| crystal | symmetry | method | remark | result |
|---|---|---|---|---|
| irarsite (IrAsS) | P2<sub>1</sub>3 | r2SCAN | - | cell volume V (Z = 4) 196.2 Å³ |
| AuIn4 | I4/mmm | r2SCAN | - | unit cell volume (10 atoms) 239.8 Å³ |
| CrCu<sub>3</sub> | Pm-3m | LAK | not the ground state | unit-cell volume 52.90 Å³; number of atoms in the cell 4; volume per atom 13.23 Å³ |
| CsRbPa<sub>2</sub>Se<sub>6</sub> | P2<sub>1</sub>/m | r2SCAN | - | cell volume (20 atoms) 690.8 Å³ |
| BaGaH4F | R3 | r2SCAN | - | cell volume V (hexagonal axes, Z = 3) 286.4 Å³; volume per atom 13.64 Å³ |
| layered LiVO<sub>2</sub> | R-3m | r2SCAN+U | - | cell volume V (hexagonal axes) 107.3 Å³; number of formula units Z 3; volume per atom 8.940 Å³ |
| MnFe<sub>3</sub> | P6<sub>3</sub>/mmc | PBEsol | doubtful | cell volume (8 atoms) 80.11 Å³ |
| Ca<sub>2</sub>MgY<sub>3</sub>Te<sub>3</sub>Se<sub>3</sub> | Cm | N12 | - | volume of the conventional unit cell (Z = 2) 615.5 Å³; volume per atom 25.65 Å³ |
| CaAl4O7 | C2/c | r2SCAN | - | unit cell volume (48 atoms) 596.1 Å³; volume per atom 12.42 Å³ |
| SrAl<sub>2</sub>Te<sub>4</sub> | P4/nbm | r2SCAN | - | unit-cell volume (Z = 2) 473.4 Å³ |
| Ba2SrPbO5 | P-42m | PBEsol | - | unit cell volume 179.4 Å³; number of atoms in the cell 9 |
| YCd<sub>4</sub>O(BO<sub>3</sub>)<sub>3</sub> | Cm | rev-vdW-DF2 | - | unit cell volume (36 atoms) 432.4 Å³; volume per atom 12.01 Å³ |
| Ta<sub>2</sub>CuRuNi<sub>2</sub>Ga<sub>2</sub> | C222 | SG4 | - | volume of the conventional unit cell 217.6 Å³; number of formula units Z 2 |
| Ir<sub>2</sub>B<sub>3</sub> | C2/m | PBE | - | volume of the conventional unit cell 203.2 Å³; number of atoms in the cell 20 |
| SiGe | Imm2 | PBE | - | cell volume 265.1 Å³; number of formula units Z 6; volume per atom 22.09 Å³ |
| CsLaSn<sub>2</sub>O<sub>6</sub> | P4/mmm | PBEsol | - | cell volume V 138.8 Å³; number of atoms in the cell 10 |
| Pb<sub>3</sub>SSe<sub>2</sub> | P-3m1 | PET-OMAD-S (machine-learned potential) | - | cell volume V (6 atoms) 165.0 Å³ |
| Mo1 P4 Ti4 W1 | P4/m, #83 | HSE06 | - | cell volume (10 atoms) 138.5 Å³ |
| MgHf<sub>2</sub>TaN<sub>5</sub> | Cm | r2SCAN+rVV10 | - | volume of the conventional unit cell (18 atoms) 227.3 Å³ |
| GdOCl | P4/nmm | PBE | - | unit cell volume 106.7 Å³; number of formula units Z 2 |
| CdHgS<sub>2</sub> | R3m | PET-OMAD-S (machine-learned potential) | - | unit cell volume (hexagonal axes) 300.2 Å³; number of formula units Z 3 |
| Ti<sub>2</sub>B | I4/mcm | PBE | - | unit cell volume (12 atoms) 152.4 Å³ |
| Ti<sub>3</sub>Ir | Fm-3m | LDA | - | cell volume 233.0 Å³; number of atoms in the cell 16 |
| ZnCr<sub>2</sub>Se<sub>4</sub> | Fd-3m | SCAN | - | unit-cell volume (Z = 8) 1159 Å³ |